Sc2CrIr9 (P4/mmm, tetragonal); DFT (PBEsol); unit-cell volume (Z = 1): 172.1 Å³
CaPtSn2Si (I4mm); DFT (PBEsol); unit-cell volume: 222.6 Å³; number of atoms in the cell: 10
Sr2Fe3RuSi4 (P1); r2SCAN meta-GGA; unit-cell volume: 175.4 Å³; number of atoms in the cell: 10
NiSn4 (Ccce, orthorhombic); DFT (PBEsol); unit-cell volume: 444.4 Å³; number of formula units Z: 4
SnO2 (P3221); PET-MAD-S 1.6 (machine-learned potential); unit-cell volume (Z = 3): 151.1 Å³; volume per atom: 16.79 Å³
Cu3SbTe4 (Fmm2, orthorhombic); r2SCAN meta-GGA; unit-cell volume (Z = 4): 892.8 Å³
CdTi(BO3)2 (R-3, rhombohedral); HSE06 hybrid DFT; unit-cell volume (hexagonal axes, 30 atoms): 303.3 Å³
HfRu2P2 (I4/mmm, tetragonal); optB88-vdW; unit-cell volume (10 atoms): 148.8 Å³
Cs5PbS4 (Pmmn); r2SCAN+rVV10; unit-cell volume: 882.6 Å³; number of atoms in the cell: 20
La3Ni2Sn7 (Cmmm, orthorhombic); DFT (PBEsol); unit-cell volume (Z = 2): 574.9 Å³
Sr2Ca3Pt2 (C2/m); HSE06 hybrid DFT; unit-cell volume (14 atoms): 450.3 Å³; volume per atom: 32.16 Å³
SrCd3S4 (P4/mmm, tetragonal); DFT-LDA; unit-cell volume: 166.1 Å³; number of atoms in the cell: 8; volume per atom: 20.76 Å³
PbCdTe2 (P-4m2, tetragonal); DFT (PBE); unit-cell volume (4 atoms): 168.4 Å³; volume per atom: 42.10 Å³
W4Mo (R-3m); PET-OMAD-S (machine-learned potential); unit-cell volume (hexagonal axes, 15 atoms): 234.5 Å³; volume per atom: 15.63 Å³
Ba2RuTaO6 (Fm-3m); r2SCAN meta-GGA; unit-cell volume (40 atoms): 533.0 Å³; volume per atom: 13.33 Å³
cubic indium monophosphide (F-43m, cubic); DFT (PBEsol); unit-cell volume: 202.7 Å³; number of formula units Z: 4; volume per atom: 25.34 Å³
Mn3Ge (Fm-3m, cubic); HISS; unit-cell volume (Z = 4): 267.1 Å³; volume per atom: 16.69 Å³
Ti5Mo (P-1, triclinic); r2SCAN+SOC; unit-cell volume (Z = 1): 100.8 Å³; volume per atom: 16.80 Å³
Tl2Ni3PtSe6 (P-3m1); r2SCAN meta-GGA; unit-cell volume: 269.6 Å³; number of formula units Z: 1; volume per atom: 22.47 Å³
Cs2ZnSn3Se8 (P2_12_12_1, orthorhombic); r2SCAN meta-GGA; unit-cell volume: 1924 Å³; number of formula units Z: 4
pyrite-type iron diselenide; DFT (PBEsol); unit-cell volume: 184.4 Å³; number of formula units Z: 4; volume per atom: 15.37 Å³
Na4Hg3O4 (P4/mmm, tetragonal); r2SCAN+rVV10; unit-cell volume (11 atoms): 179.1 Å³
chalcopyrite CuBSe2 (I-42d, tetragonal); PET-OMAD-S+D3(BJ) (machine-learned potential); unit-cell volume: 256.9 Å³; number of formula units Z: 4
PbTiCl6 (R3); rev-vdW-DF2; unit-cell volume (hexagonal axes, 24 atoms): 659.9 Å³